DFT results

With r²SCAN+rVV10, quasi-harmonic to first order, we obtain for rock-salt NbC (Fm-3m) a mean linear thermal expansion at 300 K by r2SCAN of 6.1 10⁻⁶/K, a mean linear thermal expansion from 300 to 1000 K by r2SCAN of 7.3 10⁻⁶/K, a mean Grüneisen parameter at 300 K by r2SCAN of 2.05 and a thermal pressure coefficient at 300 K by r2SCAN of 5.70 MPa/K. In the lab, NbC (Fm-3m) shows a linear thermal expansion coefficient of 6.7 10⁻⁶/K (fcc).
With r²SCAN+D4, we obtain for Hg₃SiSe₂F₆ (No. 164) a volume of 18 Å³/atom.
Calculations on BiVO4 (Amm2) with GGA-PBE yield a density of 3.57 g/cm³ and a cohesive energy of 5.28 eV/atom. Experimentally, BiVO4 (pucherite, Pbcn) has a density of 6.57 g/cm³ (calculated from X-ray cell).
With GGA-PBEsol, we obtain for fcc lanthanum (+2% (001) biaxial strain, out-of-plane dimension fixed) (remark: doubtful) an energy relative to the unstrained cell of 6.245 meV/atom.
With r²SCAN, we obtain for RbSrIrH6 (F-43m) an energy of formation of -0.6 eV/atom.
With r²SCAN+rVV10, we obtain for CrTh₂N₃ (No. 71) a largest atomic moment of 2.19 μB, a magnetisation of 0.00 T, a size of the spin polarisation at Fermi level of 0.0 % and a lead of parallel spins over the best other order of -274 meV per magnetic atom.
Calculations on wurtzite H₄NF (+1% (0001) biaxial strain) with r²SCAN yield an energy relative to the unstrained cell of 0.196 meV/atom and a mean in-plane stress, positive in tension of 0.321 GPa.
Calculations on BaAs₂ (No. 14) with HSE06 yield a calculated least direct gap of 1.02 eV.